DFT results

BaMgMnF7 (space group P21/c), (12-1) surface, ending in 4 F over F, from the bulk band edges
functional: r2SCAN+U
surface ionization potential: 7.29 eV

Sr2Pt2Au (space group Immm)
functional: r²SCAN
single-crystal elastic constant C11: 141 GPa
single-crystal elastic constant C12: 91.3 GPa
single-crystal elastic constant C13: 43.2 GPa
single-crystal elastic constant C22: 133 GPa
single-crystal elastic constant C23: 50.9 GPa
single-crystal elastic constant C33: 115 GPa

La2 O5 Se2 Zr2 (space group I4/mmm, No. 139), at 600 kelvin
functional: r²SCAN
median phonon group velocity (heat-carrying modes, κ_max direction): 2.2 km/s
median phonon lifetime (heat-carrying modes, κ_max direction): 5.3 ps

As2 Ca1 Sn1 (space group I-42d, No. 122)
functional: r2SCAN+D3(BJ)-ATM
formation energy from the elements: -0.62 eV atom⁻¹

C1 Pb1 Tm3 (space group Pm-3m, No. 221)
functional: r²SCAN
Tm 5d partial density of states at the Fermi level per eV per Tm atom: 0.63
Pb 6s partial density of states at the Fermi level per eV per Pb atom: 0.025
Pb 6p partial density of states at the Fermi level per eV per Pb atom: 0.049
C 2p partial density of states at the Fermi level per eV per C atom: 0.061

Zr3Co2NiAl3 (space group P-62m)
functional: r²SCAN
average spin moment per Co atom including induced moments: 0.57 μB

Fe6 Ga1 Ge1 (space group P-6m2, No. 187)
functional: HSE06
density of electronic states g(E) within roughly 0.4 eV on either side of the Fermi level: 0.371 states/eV per atom
spin polarization near the Fermi level: -30.56 %
maximum local spin moment: 3.103 μB

strontium metatantalate (space group Pnma, No. 62), Sr(3d) photoemission peak, reference: strontium, in space group 225
functional: r²SCAN
binding energy relative to the valence band maximum: 130.71 eV
BE shift: -3.49 eV
initial-state term of the binding energy shift ΔEB: -5.26 eV
core-hole screening contribution to the binding energy shift: 1.77 eV